DFT results

amorphous (Al2O3)0.74(Lu2O3)0.26 / r2SCAN+rVV10 (remark: a learned potential made the glass) / density: 5.068 g cm⁻³ / E-modulus: 140.138 GPa / average cation coordination number: 5.025 / average bond length d_avg: 1.952 angstrom / E_form: -3.365 eV atom⁻¹
MoO8RbV2 in P-1, triclinic / r2SCAN+U / density: 3.33 g cm⁻³
Pr3NiSn7 in Amm2 / r2SCAN meta-GGA / density: 7.60 g cm⁻³ / decomposition energy ΔEd (compound minus competing phases): 13 meV atom⁻¹ / N(EF): 0.37 per eV per atom
GaN2Sc in Pmc21, orthorhombic / DFT (PBEsol) / density: 4.674 g cm⁻³ / average nearest-neighbor distance ⟨dNN⟩: 1.978 angstrom / unit cell dimension a: 3.351 angstrom / unit-cell parameter b: 5.922 angstrom / unit-cell parameter c: 5.109 angstrom / ⟨dNN⟩ (Ga site, 4-fold coordination): 1.967 angstrom